compound, symmetry, case, method, remark, result
TiCoSb(110) grown on c-BN(110), -, -, r²SCAN+rVV10 with HSE06 band edges, -, Ev(film) - Ev(substrate) 1.81 eV; Ec(film) - Ec(substrate) -2.59 eV
BaSnS3, C2/c, -, r²SCAN+rVV10, -, occupation n_5p per Ba atom 6.0; occupied Ba 5p band center relative to the valence band maximum -12.51 eV; occupation n_5s per Sn atom 1.2; occupied Sn 5s band center relative to the valence band maximum -7.99 eV; occupation n_5p per Sn atom 2.0; occupation n_3p per S atom 4.9
intermetallic EuNi2In2, C2/m, -, DFT (r2SCAN), -, longitudinal sound velocity vl (polycrystalline) 3.671 km/s; isotropic aggregate VS 1.880 km/s; θD from the mean sound velocity 229.4 K
intermetallic LaZr3, Pmm2, -, hybrid DFT (HSE06), -, calculated VBM–CBM gap 0.00 eV
intermetallic Ba2Ag3In4Al, P-4m2, -, DFT (r2SCAN), -, spectral width of the hyperbolic regime 0.00 eV; avg. Im ε_inter for λ from 800 to 2500 nm 33
intermetallic Pt2PdNi3, P3m1, -, hybrid DFT (HSE06), -, calculated VBM–CBM gap 0.00 eV
GeSe0.75Te0.25, Pnma, random alloy, hybrid DFT (HSE06), -, calculated VBM–CBM gap 1.18 eV
intermetallic Zr4AuGa3, Pmm2, -, DFT (r2SCAN), -, spectral width of the hyperbolic regime 0.00 eV; avg. Im ε_inter for λ from 800 to 2500 nm 32
chromium chloride (CrCl), I4/mmm, -, hybrid DFT (HSE06), -, calculated VBM–CBM gap 0.05 eV
intermetallic MoMnIr2, P4/mmm, -, DFT (r2SCAN), -, real part of the relative permittivity at 633 nm 8.9; imaginary dielectric function ε2(633 nm) 47
potassium scandium tin selenide (K2Sc2SnSe6), C2/m, -, r²SCAN+rVV10 shifted to the HSE06 gap, -, calculated E_onset − Eg 0.39 eV; direct-transition absorption onset at α = 10 × 10⁴ cm⁻¹ 2.16 eV; optical absorption coefficient for vertical transitions at a wavelength of 589 nm 9.1 per μm; maximum theoretical PV efficiency for a 0.5-micrometer-thick absorber (direct absorption only) 19.6 %
C17H19ClO, P-1, -, r²SCAN+rVV10, -, effective electron mass at 4° to the [110] direction 3.1 m0; effective electron mass at 19° to the [1−10] direction 6.7 m0
lanthanum nickel palladium antimonide (LaNiPdSb2), P4/nmm, -, DFT (r2SCAN), -, Fermi-level density of states 0.45 per eV per atom
Tl2AuAsSe4, C2, -, r²SCAN+rVV10, -, minimum As–Se interatomic distance 2.32 Å; minimum Au–Se interatomic distance 2.43 Å; minimum Tl–Au interatomic distance 3.14 Å; minimum Tl–Se interatomic distance 3.23 Å
cesium thulium sulfide (CsTmS2), R-3m, vacant S site, r²SCAN+rVV10 with HSE06 band edges, further charges may be stable; 4f levels left out, (1+/2+) level relative to the valence band maximum 1.86 eV; (1+/2+) level's depth below the conduction band minimum 1.14 eV; (0/1+) level relative to the valence band maximum 2.88 eV; (0/1+) level's depth below the conduction band minimum 0.13 eV
magnesium gold aluminum silicide (Mg4Au8Al3Si), Pm-3m, -, SevenNet-l3i5 (machine-learned potential), -, V/N 17.2 Å^3/atom